compound	space group	system	functional	remark	result	measured
Ca2YAu6	C2/m, no. 12	-	DFT (r2SCAN)	elastically unstable	ρ 11.7 g/cm^3	-
Mg4Co8Si16O39ClF9	P1, no. 1	-	r2SCAN+U+rVV10	-	ρ 2.91 g/cm^3; energy relative to competing phases 36 meV atom⁻¹	-
WNiRu	P21/m, no. 11	-	DFT (r2SCAN)	-	ρ 14.34 g/cm^3; cohesion energy 6.32 eV atom⁻¹; DOS at the Fermi level 0.609 per eV per atom	-
Hf3InC	Pm-3m, no. 221	-	r2SCAN+rVV10	-	ρ 12.18 g/cm^3; energy relative to competing phases 107 meV atom⁻¹; cohesion energy 6.68 eV atom⁻¹; DOS at the Fermi level 0.40 per eV per atom	-
Ba3Pd6Pb5	Immm	-	DFT (r2SCAN)	-	ρ 9.76 g/cm^3; energy relative to competing phases 45 meV atom⁻¹; cohesion energy 3.77 eV atom⁻¹; DOS at the Fermi level 0.56 per eV per atom	-
half-Heusler GdPtSb	-	-	DFT (r2SCAN)	-	ρ 10.81 g/cm^3; cohesion energy 5.38 eV atom⁻¹	-
TiMn2Te6	P-3m1	-	rev-vdW-DF2	-	ρ 6.688 g/cm^3; nearest-neighbor distance averaged over all atoms 2.695 Å; length of lattice vector a 3.775 Å; unit-cell edge length c 18.58 Å; Te-site bond length averaged over the 3 nearest neighbours 2.695 Å	-
amorphous Al39Hf37Zr24 oxide	-	-	r2SCAN+rVV10	a learned potential made the glass	mass density 6.43 g/cm^3	-
Zr2Co2Pd	Immm	-	DFT (r2SCAN)	-	ρ 8.508 g/cm^3; nearest-neighbor distance averaged over all atoms 2.412 Å; length of lattice vector a 4.134 Å; b lattice parameter 5.255 Å; unit-cell edge length c 7.309 Å; average bond length from Pd to its 4 closest atoms 2.587 Å	-
CaRu4B4	P42/n, no. 86	-	DFT (PBEsol)	-	ρ 7.41 g/cm^3; energy relative to competing phases 17 meV atom⁻¹; DOS at the Fermi level 0.87 per eV per atom	-
PbZnSSe	P2/m, no. 10	-	DFT (r2SCAN)	-	ρ 6.865 g/cm^3; nearest-neighbor distance averaged over all atoms 2.816 Å; length of lattice vector a 6.965 Å; b lattice parameter 4.049 Å; unit-cell edge length c 6.970 Å; interaxial angle β in the conventional cell 109.2 °	-
Ba2VO4	P21/c	-	r2SCAN+U	-	ρ 5.33 g/cm^3; energy relative to competing phases -8 meV atom⁻¹	-
pilsenite (Bi4Te3)	-	-	DFT (PBEsol)	-	ρ 8.62 g/cm^3; energy relative to competing phases -11 meV atom⁻¹; DOS at the Fermi level 0.02 per eV per atom	density = 8.45 g/cm³ (pilsenite)
Sc3VO	P4/mmm, no. 123	-	DFT (r2SCAN)	-	ρ 3.81 g/cm^3; energy relative to competing phases 66 meV atom⁻¹; cohesion energy 5.14 eV atom⁻¹; DOS at the Fermi level 0.50 per eV per atom	-
a-Se0.9Sb0.1	-	-	r2SCAN+rVV10	-	mass density 4.442 g/cm^3; modulus of elasticity 13.296 GPa; mean bond distance 2.446 Å	-
ErHfN2	R-3m	-	DFT (r2SCAN)	-	ρ 12.34 g/cm^3; energy relative to competing phases -14 meV atom⁻¹; DOS at the Fermi level 0.21 per eV per atom	-
Sr2Te5Se	Cmm2	-	hybrid DFT (HSE06)	-	ρ 5.720 g/cm^3; nearest-neighbor distance averaged over all atoms 2.886 Å; length of lattice vector a 10.95 Å; b lattice parameter 11.05 Å; unit-cell edge length c 4.279 Å; average Te nearest-neighbor distance 2.699 Å	-
rock-salt hafnium carbide	-	-	hybrid DFT (HSE06)	-	ρ 12.66 g/cm^3; energy relative to competing phases -62 meV atom⁻¹	density = 12.3 g/cm³ (rocksalt, 298 K)
a-Zn0.75Sn0.16Zr0.09O1.25	-	-	r2SCAN+rVV10	a learned potential made the glass	mass density 5.914 g/cm^3; modulus of elasticity 107.194 GPa; mean cation coordination number 4.723; mean bond distance 2.024 Å; E_form -1.850 eV atom⁻¹	-
TaCo3	I4/mmm, no. 139	-	DFT (r2SCAN)	-	ρ 12.25 g/cm^3; energy relative to competing phases 55 meV atom⁻¹; cohesion energy 5.58 eV atom⁻¹; DOS at the Fermi level 0.45 per eV per atom	TaCo3 (α, Cu3Au type, Pm-3m): density = 12.25 g/cm³ (X-ray density, metastable phase, X-ray diffraction)
Hf7Zr8WO32	I-42m	-	DFT (r2SCAN)	-	ρ 8.32 g/cm^3; energy relative to competing phases 63 meV atom⁻¹; cohesion energy 7.54 eV atom⁻¹	-
NaCaSb	P-62m, no. 189	-	r2SCAN+rVV10	-	ρ 3.59 g/cm^3; energy relative to competing phases -30 meV atom⁻¹; cohesion energy 3.00 eV atom⁻¹	-
Rb2Bi6O3S6Cl2	P-1, no. 2	-	r2SCAN+rVV10	-	ρ 6.02 g/cm^3; energy relative to competing phases 53 meV atom⁻¹; cohesion energy 3.50 eV atom⁻¹	-
NdMo2O7	Cmcm, no. 63	-	DFT (r2SCAN)	-	ρ 5.83 g/cm^3; energy relative to competing phases 86 meV atom⁻¹; DOS at the Fermi level 0.13 per eV per atom	-
L12 triiron aluminide	-	-	DFT (r2SCAN)	-	ρ 6.68 g/cm^3; energy relative to competing phases 12 meV atom⁻¹; cohesion energy 4.57 eV atom⁻¹; DOS at the Fermi level 0.38 per eV per atom	Fe3Al (DO3, Fm-3m): density = 6.72 g/cm³ (listed for Cr-containing Fe3Al (about 5% Cr, minor Mo, Nb, Zr, B))
a-Ti0.67Nb0.25Si0.08O2.125	-	-	r2SCAN+rVV10	a learned potential made the glass	mass density 3.97 g/cm^3	-
Mg5SSeTe3	R3m	-	DFT (r2SCAN)	-	ρ 3.425 g/cm^3; nearest-neighbor distance averaged over all atoms 2.625 Å; length of lattice vector a 4.377 Å; unit-cell edge length c 53.93 Å; Mg-site bond length averaged over the 4 nearest neighbours 2.691 Å	-
amorphous Zn63Ga22Si15 oxide	-	-	r2SCAN+rVV10	a learned potential made the glass	mass density 4.84 g/cm^3	-
Te8S	C2, no. 5	-	r2SCAN+rVV10	-	ρ 5.87 g/cm^3; energy relative to competing phases 15 meV atom⁻¹; cohesion energy 2.55 eV atom⁻¹	-
Zr8FeNiCo2	P422, no. 89	1 + 1 superlattice	DFT (r2SCAN)	-	ρ 7.221 g/cm^3; nearest-neighbor distance averaged over all atoms 2.693 Å; length of lattice vector a 6.307 Å; unit-cell edge length c 5.562 Å; average bond length from Fe to its 10 closest atoms 2.702 Å; average bond length from Ni to its 10 closest atoms 2.752 Å	-
TiCoNi2Sb4	R-3m	-	r2SCAN+rVV10	-	ρ 7.74 g/cm^3; energy relative to competing phases 72 meV atom⁻¹; cohesion energy 4.19 eV atom⁻¹; DOS at the Fermi level 0.30 per eV per atom	-
a-In8S36Se56	-	-	r2SCAN+rVV10	a learned potential made the glass	mass density 3.68 g/cm^3	-